CeFe2BeB5 (Imm2, no. 44) was studied in DFT-r2SCAN, where its volume of the conventional unit cell equals 169.6 Å³ and its number of atoms in the cell equals 18.
Within DFT-r2SCAN, CaNb2S6 (P1, no. 1) is found to have a volume of the conventional unit cell of 1678 Å³ and a number of formula units Z of 8.
Cr3WN4 (P-6m2, no. 187) was studied in DFT-r2SCAN, where its volume of the conventional unit cell equals 72.08 Å³, its number of formula units Z equals 1 and its volume per atom equals 9.010 Å³.
Within DFT-r2SCAN, Zr2Cu6P5 (R-3m, no. 166) is found to have a volume of the conventional unit cell (hexagonal axes) of 585.0 Å³ and a number of atoms in the cell of 39.
Within r2SCAN+rVV10, ZrC2N4 (R3c) is found to have a volume of the conventional unit cell (hexagonal axes, 126 atoms) of 1158 Å³.
Within GFN1-xTB (tight binding), Al6NAs5 (P3m1, no. 156) is found to have a volume of the conventional unit cell of 240.5 Å³ and a number of atoms in the cell of 12.
LiAgC2 (P-6m2) was studied in MACE-MPA-0 (machine-learned potential), where its volume of the conventional unit cell (Z = 1) equals 71.49 Å³.
MgRu2Si2 (I4/mmm, no. 139) was studied in DFT-r2SCAN, where its volume of the conventional unit cell (10 atoms) equals 156.5 Å³.
TaNbO4Br2 (Amm2, no. 38) was studied in HSE06+D3, where its volume of the conventional unit cell equals 266.1 Å³ and its number of formula units Z equals 2.
YbAuIn2 (Cmcm, no. 63) was studied in rMS-RPBEl, where its volume of the conventional unit cell equals 371.4 Å³ and its number of atoms in the cell equals 16.
In4GaAs5 (R3m, no. 160) was studied in TM, where its volume of the conventional unit cell (hexagonal axes) equals 809.3 Å³ and its number of formula units Z equals 3.
Within PBE+U, Cs2InNiF6 (Fm-3m, no. 225) is found to have a volume of the conventional unit cell of 702.4 Å³, a number of formula units Z of 4 and a volume per atom of 17.56 Å³.